r2SCAN+rVV10 gives AgMgScS3 (Imm2) a cell volume (12 atoms) of 222.7 Å³. HSE06 predicts that Cs2MgCdAg2S4 (C222) has a volume of the conventional unit cell of 578.5 Å³ and a number of formula units Z of 2. PET-OMat-S+D3(BJ) (machine-learned potential) gives ScCl3 (R-3) a volume of the unit cell (hexagonal axes) of 618.3 Å³, a number of formula units Z of 6 and a volume per atom of 25.76 Å³. PBE predicts that Ba2Bi3 (Fmmm) has a conventional cell volume of 1595 Å³, a number of atoms in the cell of 40 and a volume per atom of 39.88 Å³. PBE predicts that Ga (I-43d) has a conventional cell volume (12 atoms) of 226.2 Å³. r2SCAN+rVV10 gives RbNaTl2I4 (P2/m) a unit cell volume of 333.7 Å³, a number of atoms in the cell of 8 and a volume per atom of 41.71 Å³. r2SCAN-L predicts that CaMoB4 (P6/mmm) has a cell volume V of 60.21 Å³ and a number of atoms in the cell of 6. PBEsol gives Sn3Mg2Se2Te3 (Immm) a cell volume (20 atoms) of 546.1 Å³. GFN1-xTB (tight binding) gives In2GaAlP4 (Cm) a volume of the unit cell (16 atoms) of 380.9 Å³. PBEsol gives Y3InP4 (Pm-3m) a volume of the conventional unit cell (Z = 1) of 175.2 Å³. MACE-MPA-0 (machine-learned potential) predicts that YSc2Se3 (P-3m1) has a unit cell volume of 129.9 Å³ and a number of formula units Z of 1. LDA gives InAl5PSb5 (P3m1) a volume of the unit cell of 337.7 Å³, a number of formula units Z of 1 and a volume per atom of 28.14 Å³. EAM (force field) predicts that WAg2 (Immm) has a unit cell volume (6 atoms) of 104.3 Å³ and a volume per atom of 17.38 Å³. MACE-MPA-0 (machine-learned potential) predicts that CdZnS2 (R3m) has a unit cell volume (hexagonal axes) of 556.1 Å³, a number of formula units Z of 6 and a volume per atom of 23.17 Å³. r2SCAN gives HfZr2Pd4Ge2Si2 (Immm) a unit cell volume of 362.0 Å³ and a number of atoms in the cell of 22. r2SCAN gives Pt3In4 (R-3m) a volume of the unit cell (hexagonal axes, Z = 3) of 442.7 Å³. r2SCAN gives SrCaLa14 (P4/mmm) a cell volume (16 atoms) of 639.5 Å³. PBE gives InGaSb2 (P3m1) a volume of the unit cell (4 atoms) of 132.4 Å³. PBE predicts that cubic SrTiO3 has a volume of the conventional unit cell (5 atoms) of 60.86 Å³. PBE gives MoRuCoPtSi8 (P2/m) a unit cell volume of 180.8 Å³ and a number of atoms in the cell of 12. rev-vdW-DF2 predicts that SnGeSe2S (P21) has a unit cell volume of 530.0 Å³ and a number of formula units Z of 4. r2SCAN+SOC predicts that Ta2NiAl3 (R-3m) has a unit cell volume (hexagonal axes, Z = 3) of 262.8 Å³ and a volume per atom of 14.60 Å³. r2SCAN predicts that Zn3In2Se6 (R3) has a unit cell volume (hexagonal axes, Z = 3) of 848.8 Å³. SevenNet-l3i5 (machine-learned potential) gives Mg3La3Pd2In (P-62m) a unit cell volume (Z = 1) of 230.4 Å³.